With revPBE, we obtain for rock-salt barium sulphide (Fm3̄m, no. 225) a cell volume (8 atoms) of 273.4 Å³ and a volume per atom of 34.17 Å³.